PET-OMAD-S (machine-learned potential) gives Rh5Pd in P4/mmm a unit cell volume (6 atoms) of 81.95 Å³.
MS-B86bl predicts that AlB2-type CrB2 in P6/mmm has a unit cell volume of 23.65 Å³ and a number of atoms in the cell of 3.
DFT-r2SCAN predicts that Ni3Se2 in Cmcm has a unit cell volume (Z = 4) of 275.0 Å³ and a volume per atom of 13.75 Å³.
WC gives PbHfO3 in R3m a unit cell volume (hexagonal axes, 15 atoms) of 214.4 Å³.
vdW-DF-cx predicts that SrPbZn2O2S2 in P3m1 has a unit cell volume of 154.3 Å³, a number of formula units Z of 1 and a volume per atom of 19.29 Å³.
DFT-r2SCAN gives MoFe2Pt5 in Pbam a unit cell volume (16 atoms) of 234.4 Å³.
DFT-r2SCAN gives Hg6S2Te3Se in P1 a unit cell volume (Z = 1) of 373.0 Å³.
DFT-PBEsol predicts that NiPdSi in P4/nmm has a unit cell volume (6 atoms) of 74.55 Å³ and a volume per atom of 12.42 Å³.
DFT-r2SCAN gives LiTiO2 in Fd-3m a unit cell volume of 576.6 Å³ and a number of formula units Z of 16.
r2SCAN+rVV10 gives Ca3C18F2 in P-62m a unit cell volume (Z = 1) of 238.0 Å³ and a volume per atom of 10.35 Å³.
DFT-PBEsol gives TiTaGe2Si2 in F222 a unit cell volume (Z = 4) of 356.2 Å³.
SevenNet-l3i5+D3(BJ) (machine-learned potential) gives In6GaN7 in R3 a unit cell volume (hexagonal axes, Z = 3) of 635.7 Å³ and a volume per atom of 15.14 Å³.
DFT-HSE06 predicts that spinel MgIn2O4 in Fd-3m has a unit cell volume (Z = 8) of 714.7 Å³.
SOGGA predicts that InGa4P5 in R3m has a unit cell volume (hexagonal axes) of 626.7 Å³, a number of atoms in the cell of 30 and a volume per atom of 20.89 Å³.
DFT-r2SCAN predicts that Cu2Si in Immm has a unit cell volume (Z = 2) of 71.78 Å³.
HSE06+D3 gives Zr3S2Se4 in R3 a unit cell volume (hexagonal axes, Z = 3) of 677.0 Å³.